DFT-r2SCAN run on Nb8C3N2 (space group C2/m) finished: ΔHf = -0.8 eV per atom
DFT-r2SCAN run on ordered Hf0.5Zr2.5In2 (space group P4/mmm) finished: ΔHf = -0.3 eV per atom
optB86b-vdW run on HfNbLiCuSn4 (space group Pmm2) finished: ΔHf = -0.2 eV per atom
DFT-r2SCAN run on LaAgC (space group C2/m) finished: ΔHf = -0.3 eV per atom